Q: What does HSE06 hybrid DFT give for Ag2B2Se3S [C2]?
A: The electronic contribution to the dielectric constant is 7.34, the refraction index is 2.71, the refractive index anisotropy (Δn) is 0.160, the reflectivity below the band gap is 0.212 and the optical polarizability is 23.7 Å³ per formula unit.

Q: What does r2SCAN meta-GGA give for a neutral vacant Cu site (Va<sub>Cu</sub>) in CoCuSnBi [P3m1] (36-atom cell)?
A: The DOS within ~0.4 eV of E<sub>F</sub> is 0.622 states/eV per atom.

Task: estimate the r2SCAN+rVV10 result for MnAlSi [P4/nmm].
Answer: cell volume per atom 12 Å3/atom

Q: What does r2SCAN with HSE06 band edges give for S on the As site (S<sub>As</sub>) in tetragonal Cu<sub>3</sub>AsS<sub>4</sub> (in the growth that favours it most) (remark: further charges may be stable)?
A: The defect formation energy at mid-gap is 1.69 eV.

Q: What does r2SCAN meta-GGA give for Cu3In3O8 [P21/c] (at 600 K)?
A: The frequency below which phonons contribute 50% of κ<sub>L</sub> is 57 cm-1 and the frequency below which phonons contribute 90% of κ<sub>L</sub> is 149 cm-1.

Q: What does r2SCAN meta-GGA give for CaBi<sub>2</sub>ZrO<sub>6</sub> [R3] (at 6 GPa)?
A: The theoretical energy gap is 3.5 eV.

Q: What does r2SCAN+rVV10 give for an orthorhombic Zn<sub>2</sub>SnO<sub>4</sub>(001) [spinel (100)]/cubic BaSnO<sub>3</sub>(110) junction, lattice match 2?
A: The interfacial work of separation is 1.45 J/m², the shortest interatomic distance across the interface is 2.06 angstrom and the interface dipole Δ is 0.0536 eV.

Q: What does r2SCAN meta-GGA give for rutile-type OsO<sub>2</sub>?
A: The bare conduction-electron plasma energy E<sub>p</sub> is 3.44 eV, the unscreened plasma energy (minimum over polarisation directions) is 3.20 eV, the energy of the lowest plasmon mode is 2.63 eV, the transparency bandwidth above the plasmon resonance is 0.77 eV, the plasmonic quality factor −ε<sub>1</sub>/ε<sub>2</sub> at 633 nm is 2.1 and the opaque-surface solar absorptance α<sub>sol</sub> is 39 %.

Task: estimate the r2SCAN meta-GGA result for Sc<sub>4</sub>Ag [I4/mmm].
Answer: average Bader volume per Sc atom 19.9 Å3 and average Bader volume per Ag atom 29.7 Å3

Q: What does HSE06 hybrid DFT give for a neutral Ti-on-Ge antisite in HfTiGe [P4/nmm] (24-atom cell)?
A: The DOS within ~0.4 eV of E<sub>F</sub> is 0.604 states/eV per atom.

Task: estimate the rev-vdW-DF2 result for SrIn<sub>2</sub>I<sub>4</sub> [C2/m] (-2.4% biaxial strain in the (010) plane).
Answer: E<sub>strain</sub> 3.163 meV per atom and average of the two in-plane principal stresses (tension taken as positive) -0.514 GPa

Q: What does r2SCAN meta-GGA give for Ca<sub>2</sub>SnO<sub>2</sub>Se<sub>2</sub> [C2/m]?
A: The theoretical energy gap is 2.0 eV.

Q: What does r2SCAN+rVV10 give for Ba5P5I3 [C2/m] (remark: metallic, and in good metals electrons carry most of the heat)?
A: The B/G is 2.04, the compressional wave velocity is 3.40 km/s, the shear wave velocity is 1.85 km/s, the Debye velocity is 2.07 km/s, the Θ<sub>D</sub> is 188 K and the κ<sub>L</sub>,min is 0.37 W/m-K.

Q: What does r2SCAN+rVV10 give for Fr<sub>2</sub>P<sub>2</sub>S<sub>6</sub> [Immm]?
A: The shortest P–S distance is 1.97 angstrom and the shortest Fr–S distance is 3.67 angstrom.

Task: estimate the Meep, on r2SCAN+rVV10 with the gap of HSE06 result for As2O2S [Pc] (gap: HSE06, wavelength: 193, period: 100, width: 30, height: 150).
Answer: wire-grid polarizer extinction ratio at 193 nm 34.6 dB and pass-axis transmittance of the wire grid at 193 nm 28 %

Task: estimate the HSE06 hybrid DFT result for NaCrW<sub>2</sub>O<sub>8</sub> [P2/c].
Answer: electronic contribution to the dielectric constant 4.16, refraction index 2.04, refractive index anisotropy (Δn) 0.281, reflectivity below the band gap 0.117 and optical polarizability 17.0 Å³ per formula unit

Task: estimate the r2SCAN meta-GGA result for MgIrAs [Pnma].
Answer: Ir 5d orbital occupancy per atom 8.2, occupied Ir 5d band centre relative to E<sub>F</sub> -3.52 eV, As 4s orbital occupancy per atom 1.7, occupied As 4s band centre relative to E<sub>F</sub> -12.82 eV, As 4p orbital occupancy per atom 3.9 and occupied As 4p band centre relative to E<sub>F</sub> -5.49 eV

Task: estimate the r2SCAN meta-GGA result for Sr<sub>2</sub>Pd<sub>4</sub>AgSb<sub>3</sub> [P-4m2].
Answer: wavelength of the dip in reflectivity 680 nm and reflectance at the dip 49 %

Task: estimate the r2SCAN+rVV10 result for SrGe2P2 [R-3m] (at 300 K).
Answer: a-axis lattice thermal conductivity of a single 100 nm grain 5.6 W/m-K, b-axis κ<sub>ph</sub> within one 100 nm crystallite 5.6 W/m-K and c-axis κ<sub>ph</sub> within one 100 nm crystallite 2.3 W/m-K

Task: estimate the rSCAN result for Li<sub>2</sub>PbGeSeS<sub>3</sub> [Cm] (remark: doubtful: it includes the strain energy of another functional's geometry).
Answer: ΔH<sub>mix</sub> relative to Li<sub>2</sub>PbGeSe<sub>4</sub> (I-42m) and Li<sub>2</sub>PbGeS<sub>4</sub> (I-42m) 1.951 meV per atom

Task: estimate the r2SCAN meta-GGA result for Rb2Ca2Si3O9 [Pc].
Answer: highest polar longitudinal optical phonon frequency 1089 cm-1

Q: What does PBEsol+D3(BJ) give for pirquitasite (Ag<sub>2</sub>ZnSnS<sub>4</sub>) [I-4]?
A: The minimum optical phonon frequency ω<sub>min</sub> at the Γ point (imaginary modes negative) is 13.51 cm-1.

Q: What does r2SCAN meta-GGA give for MgScAu<sub>4</sub>Zn<sub>2</sub> [R-3m] (R-3m order with 50% unlike pairs)?
A: The calculated density is 12.01 g/cm³, the average distance from each atom to its closest neighbor is 2.735 angstrom, the cell length a is 4.549 angstrom and the c is 45.75 angstrom.

Q: What does r2SCAN meta-GGA give for Sr<sub>3</sub>In<sub>2</sub>O<sub>6</sub> [I4/mmm]?
A: The directionally averaged hole effective mass (harmonic mean) is 0.875 m0.